DFT results

Compound, Space group, System, Functional, Volume strain ε_V [%]
Ba2NiP2, I4/mmm, at 3 GPa, r²SCAN, -7.658